First-principles data

| crystal | symmetry | measured | method | computed band gap [eV] |
|---|---|---|---|---|
| Pb2ScSbO6 | R3 | - | HSE06 hybrid DFT | 4.09 |
| NaCdF3 | R3c, No. 161 | - | HSE06 hybrid DFT | 5.59 |
| ordered Ba0.5Ca0.5Cl2 | P21/m, No. 11 | - | r²SCAN+rVV10 | 5.43 |
| GaAs | - | band gap = 1.4 eV (300 K) | GW (G₀W₀@PBEsol) | 1.29 |